Computed values

We ran r2SCAN+rVV10 on a learned potential's paths on migration of the chlorine interstitial in tetragonal K₂PtCl₄ (P4/mmm, no. 123) (ion charge: -1, path: the easiest) and found that its migration barrier is 0.94 eV.